First-principles data

MnCuGa in P6₃/mmc, biaxial ε∥ = +2.4%, (112̄0) plane | SevenNet-l3i5 (machine-learned potential) (remark: without LO-TO splitting) | highest zone-center phonon: 228 cm-1
Ca₂SnS₃ in Immm | r2SCAN (remark: has imaginary modes; without LO-TO splitting) | highest zone-center phonon: 239 cm-1